Calculated properties

Task: estimate the r²SCAN result for Mg3In12Bi in P4/mmm.
Answer: cell volume (16 atoms) 404.2 Å³